crystal  symmetry  theory  result
W2MoReC4  P3m1  r2SCAN  conventional cell volume (Z = 1) 82.16 Å³
KLiNb2O6  R32  SevenNet-l3i5 (machine-learned potential)  conventional cell volume (hexagonal axes) 376.7 Å³; number of formula units Z 3
Ca6SeTe5  C2/m  PET-OMat-S (machine-learned potential)  conventional cell volume (Z = 2) 761.1 Å³; volume per atom 31.71 Å³
AgF6FeRb2  Fm-3m  r²SCAN+U  conventional cell volume 650.4 Å³; number of atoms in the cell 40
C7H5BrSe2  P21  r²SCAN+D3(BJ)  conventional cell volume 426.0 Å³; number of formula units Z 2
Hg4ZnSe5  R3m  r2SCAN  conventional cell volume (hexagonal axes, 30 atoms) 842.7 Å³; volume per atom 28.09 Å³
As3Ga2In2P  P3m1  PET-OMat-S (machine-learned potential)  conventional cell volume 207.5 Å³; number of formula units Z 1
Sr5LaV2O7N3  P21  r2SCAN  conventional cell volume (Z = 2) 572.4 Å³; volume per atom 15.90 Å³